{"compound": "HfOs", "space_group": "Pm-3m", "experimental value": "formation enthalpy = -93.4 kJ/mol, or -0.484 eV/atom", "method": "the RPA on formation and cohesion (on r²SCAN's orbitals)", "RPA-calculated E_form [eV atom⁻¹]": -0.72, "cohesive energy E_coh from ACFDT-RPA [eV atom⁻¹]": 8.23}
{"compound": "Ti4MoNi", "space_group": "P4/mmm", "method": "HSE06", "theoretical energy gap [eV]": 0.00}
{"compound": "La3BCCl3", "space_group": "#11", "method": "r2SCAN", "theoretical energy gap [eV]": 0.00}
{"compound": "Sb in place of Si at the interface of MoSi2(110) on Si(001)", "system": "0.56×10¹⁴ per cm²", "method": "r2SCAN", "remark": "the reference site may not be converged; an idealized interface; this method failed its lab check", "segregation energy relative to bulk silicon [eV]": -0.79, "segregation energy from bulk MoSi2 [eV]": -2.16}
{"compound": "TiNi2Cu", "space_group": "#59", "method": "r2SCAN", "Tc with μ* = 0.10 [K]": 0.00, "Tc with μ* = 0.16 [K]": 0.00}
{"compound": "AgScP2O7", "space_group": "#5", "method": "HSE06", "theoretical energy gap [eV]": 4.96}
{"compound": "Sn2S3", "space_group": "P21/m", "method": "r²SCAN+rVV10 shifted to the HSE06 gap", "theoretical absorption threshold measured from the band-gap energy [eV]": 0.26, "photon energy hν at the 10 per micron onset of direct absorption [eV]": 2.01, "direct absorption coefficient at 589 nm [per μm]": 14, "ideal solar cell efficiency for a 0.5 μm thick absorber with direct absorption only [%]": 23.3}
{"compound": "TaFeRuIr", "space_group": "Pmmm", "system": "99Ru Mössbauer spectrum", "method": "r2SCAN", "Ru Mössbauer isomer shift with respect to ruthenium metal [mm/s]": -0.10, "Ru quadrupole coupling constant [mm/s]": 0.49, "ruthenium electric field gradient (Vzz) [×10²¹ V/m²]": 6.27, "Ru quadrupolar asymmetry parameter ηQ": 0.95}
{"compound": "Li29MgZnO(CN2)15(NH2)", "space_group": "#8", "method": "derived from HSE06, and from the study of self-trapping (r²SCAN+rVV10, with the carrier's self-interaction removed), with any spin-orbit correction", "theoretical Eg (incl. any SOC shift) − STH level depth [eV]": 2.44}
{"compound": "SmBiW2O9", "space_group": "#62", "method": "r2SCAN", "number of electrons in occupied 5d states per W atom": 3.1, "DOS-weighted average of E − E_VBM over occupied W 5d states [eV]": -4.19, "number of electrons in occupied 2p states per O atom": 4.8, "DOS-weighted average of E − E_VBM over occupied O 2p states [eV]": -2.47}
{"compound": "C5H4N2O3Se2", "space_group": "#2", "system": "using the C5H4N2O3S2 cell parameters", "method": "HSE06+D3(BJ)", "remark": "doubtful", "hole effective mass (harmonic mean over directions) [mₑ]": 2.615}
{"compound": "Ti2Se3S", "space_group": "#164", "method": "HSE06", "theoretical energy gap [eV]": 0.00}